Calculated properties

According to r²SCAN, the (0001) surface of TiS (P63/mmc) (half a layer of S termination above Ti) has a surface energy of 1.65 J/m².
At the r²SCAN+rVV10 level, FrGd2CuS4 (Cmcm) shows a net moment of 0.00 μB per atom.
According to r²SCAN, the (110) surface of ReAlSi (P4/nmm) has a surface energy of 2.39 J/m².
According to r²SCAN, La2AgAl2 (C2/m) has an interband ε2 (0.5 eV) of 48, an interband ε2 (0.75 eV) of 39, an interband ε2 (1 eV) of 38, an interband ε2 (1.25 eV) of 39, an interband ε2 (1.5 eV) of 33 and an interband ε2 (2 eV) of 25.